[r2SCAN] melt-quenched amorphous B₂O₃-SiO₂-P₂O₅ (35 mol% B₂O₃ and 7.9 mol% P₂O₅, balance SiO₂) (remark: a learned potential made the glass): static dielectric constant = 3.908
[r²SCAN+U+rVV10] InMnMgCl₅ (#15): electron effective mass = 1.60 mₑ
[HSE06] α-Al₂O₃, Hf substituting for Al (Hf_Al) (remark: further charges may be stable): PL band width W(300 K) for hole capture by the 0 state = 0.76 eV
[HSE06] Au₃Si (#47): calculated Eg = 0.0 eV
[r2SCAN] wurtzite GaN (P63mc), (10-10) surface: surface energy γ = 1.9 J/m^2
[r²SCAN with HSE06 band edges] SrGaTaO5 (C2/c), Li on Sr's site: number of unpaired electrons per defect of charge +2 = 1, number of unpaired electrons per defect of charge +1 = 0.00, number of unpaired electrons per defect of charge 0 = 1, number of unpaired electrons per defect of charge -1 = 0.00
[MACE-MPA-0 (machine-learned potential)] TiNb₂Sr₃O₉ (#164): volume = 13 Å³/atom
[r2SCAN] V₅Si₃ (#140), at 600 K: size of cubic forces relative to harmonic forces in per cent for classical thermal motion = 18, 4ph percentage of the scattering rate of heat-carrying modes = 8, coherence contribution to lattice thermal conductivity in percent = 7